DFT results

[r2SCAN] ordered Ba0.5Ca0.5Cu4 (space group P6/mmm, hexagonal): ΔH_f = 0.00 eV atom⁻¹
[r²SCAN+rVV10] K2PdP2 (space group Cmcm, orthorhombic): ΔH_f = -0.62 eV atom⁻¹
[r2SCAN] CaMgSi (space group P4/nmm): ΔH_f = -0.48 eV atom⁻¹
[r²SCAN+rVV10] tetragonal KSbF6 (space group P42/mcm, tetragonal): ΔH_f = -2.80 eV atom⁻¹
[r²SCANh] Sr2Lu2O5 (space group Cmcm, orthorhombic): ΔH_f = -3.44 eV atom⁻¹
[r²SCAN+U] MnFe2TcO6 (space group Pc, monoclinic): ΔH_f = -1.75 eV atom⁻¹
[PBEsol] Sr2Tl5In (space group Amm2, orthorhombic): ΔH_f = -0.32 eV atom⁻¹
[PBE] K4Th3O8 (space group C2/m, monoclinic): ΔH_f = -2.75 eV atom⁻¹
[r2SCAN] LiRhBi (space group F-43m, cubic): ΔH_f = -0.25 eV atom⁻¹
[PBEsol] MgHg2Te3 (space group P3m1, trigonal): ΔH_f = -0.36 eV atom⁻¹
[r2SCAN] CsRu2P2 (space group I4/mmm): ΔH_f = -0.75 eV atom⁻¹
[r2SCAN] LiSnN (space group R-3m, rhombohedral): ΔH_f = -0.21 eV atom⁻¹
[r2SCAN] SrLuGaO4 (space group Pnma, orthorhombic): ΔH_f = -3.04 eV atom⁻¹
[PBEsol] MoRhAl2 (space group P4/mmm): ΔH_f = -0.50 eV atom⁻¹
[PET-OMAD-S (machine-learned potential)] K4ZnAs2 (space group R-3m): ΔH_f = -0.42 eV atom⁻¹
[r2SCAN] LiInO2 (space group Fd-3m, cubic): ΔH_f = -1.93 eV atom⁻¹
[LDA] SrPd2As2 (space group I4/mmm, tetragonal) (remark: doubtful: it includes the strain energy of another functional's geometry): ΔH_f = -0.80 eV atom⁻¹
[WC] ZrRuPtSi2 (space group I-4m2, tetragonal) (remark: doubtful: it includes the strain energy of another functional's geometry): ΔH_f = -0.88 eV atom⁻¹
[r²SCAN+rVV10] RbGaSb2 (space group P42/ncm): ΔH_f = -0.40 eV atom⁻¹
[r2SCAN] AcAuPb (space group F-43m): ΔH_f = -0.83 eV atom⁻¹
[r2SCAN] Li7O2F3 (space group P3m1): ΔH_f = -2.53 eV atom⁻¹
[PBE] SrNdTi2O6 (space group Pmn21): ΔH_f = -3.16 eV atom⁻¹
[r2SCAN] Er2MgNi2 (space group P4/mbm, tetragonal): ΔH_f = -0.37 eV atom⁻¹
[SevenNet-0 (machine-learned potential)] Nb3Ir (space group Pm-3n, cubic): ΔH_f = -0.40 eV atom⁻¹